Calculated properties

- zb-BN layer (thickness d = 9 µm, doping N = 2 × 10¹⁵ cm⁻³): Golden-rule ionisation rates on PBE orbitals with energies corrected to HSE06 impact ionization (II) threshold for holes 7.93 eV